First-principles data

compound & space group & theory & unit-cell volume (Z = 2) [Å³] & volume per atom [Å³] \\
\hline
monoclinic C2HgN2Se2 & P2_1/c & r²SCAN+D3(BJ) & 297.5 & 21.25 \\